[PBEsol] Ca2InGe2 in P4/mbm: bulk modulus = 51 GPa
[r²SCAN with spin–orbit coupling] KAlSi3O8 in P-1, holes (remark: The holes are so heavy that they may hop rather than move in bands, which the calculation assumes): Seebeck coefficient at 300 K (doping 1e+18 per cm³) = 726 μV/K, Seebeck coefficient at 300 K (doping 1e+19 per cm³) = 528 μV/K, Seebeck coefficient at 300 K (doping 1e+20 per cm³) = 329 μV/K, Seebeck coefficient at 300 K (doping 1e+21 per cm³) = 129 μV/K
[r²SCAN] orthorhombic SrZnGa2Si in Imm2, No. 44: plasma frequency = 4.23 eV, rms Fermi velocity = 8.01 ×10⁵ m/s, resistivity times mean free path = 23.5 ×10⁻¹⁶ Ω m², lowest plasma frequency = 3.04 eV, highest plasma frequency = 5.19 eV, resistivity times mean free path along best axis = 16.1 ×10⁻¹⁶ Ω m²
[vdW-DF3-opt2] TaMo2Si2C5 in P3m1: volume = 12.1 Å³ per atom